According to r²SCAN+rVV10, (NO)(CO2)(BF4) (P21/m, no. 11) has a unit cell volume of 253.6 Å³ and a number of formula units Z of 2.

According to PET-MAD-S 1.6 (machine-learned potential), Cu2ZnGeTe4 (Ama2, no. 40) has a cell volume V (32 atoms) of 873.0 Å³ and a volume per atom of 27.28 Å³.

According to DFT-HSE06, Hf3Ga2 (P4/mbm) has a unit cell volume of 193.8 Å³, a number of atoms in the cell of 10 and a volume per atom of 19.38 Å³.

According to DFT-r2SCAN, Mg6SbPN2 (Fm-3m, no. 225) has a cell volume V of 614.8 Å³ and a number of atoms in the cell of 40.